At the r²SCAN level, tetragonal ErFe₄Ge₂ in P4₂/mnm, no. 136 shows an E_form of -0.28 eV per atom.

At the GGA-PBEsol level, tetragonal HfRhPdZn in I4̄m2, no. 119 shows an E_form of -0.75 eV per atom.